{"compound": "Zn8Ti7TaF48", "space_group": "R-3", "method": "r2SCAN0", "remark": "the magnetic order is undecided", "magnetic moment per formula unit [μB]": 1.00}